crystal; symmetry; system; method; result
SrO2(001) on top of BP(110); -; -; r2SCAN+rVV10; "ideal work of separation 1.11 J m-2; minimum atom–atom distance between film and substrate 1.31 angstrom; potential step due to the interface dipole -0.12 eV"
Cs2BaZn2Se4; C2/m; -; r2SCAN meta-GGA; "direction-averaged optical dielectric constant 4.505; directionally averaged long-wavelength refractive index 2.122"
rhombohedral aluminum carbide; -; Si atom occupying a C lattice site (Si_C), at (0, 0, 0) on Wyckoff site 3a, growth optimized to form this defect; r2SCAN with HSE06 band edges; defect formation energy E^f for a mid-gap Fermi level 1.48 eV
CaYPd5As2; P4/mmm; -; r2SCAN meta-GGA; "unscreened free-carrier plasma energy ħω_p 3.36 eV; minimum Drude plasma frequency over polarization directions 2.83 eV; energy of the lowest-lying plasmon 11.61 eV; Q_LSP (−ε′/ε″) at 633 nm 0.30; solar energy absorption of an opaque layer 41 %; luminous transmittance of a 10 nm thick film 28 %"
Nb2WSi6; C222; on the lattice of V2WSi6; HSE06 hybrid DFT; DOS within ~0.2 eV of E_F 0.218 states/eV per atom
C18H20O8P2Pb; C2; -; r2SCAN+rVV10; "ratio of bulk to shear moduli (K/G) 2.11; longitudinal sound velocity 3.94 km s⁻¹; transverse acoustic velocity 2.12 km s⁻¹; mean sound speed 2.37 km s⁻¹; Debye temperature 331 K; κ_ph,min 1.0 W/(m·K)"
ScPdNi4; F-43m; +3% axial strain in the [110] direction; SG4; mean atomic volume 12.6 Å³/atom
CdBr2/HfNI van der Waals heterostructure; -; -; r2SCAN+rVV10; "interlayer binding energy per unit area 11.9 meV/Å²; separation between the two sheets 3.66 angstrom; interface dipole barrier -0.00763 eV"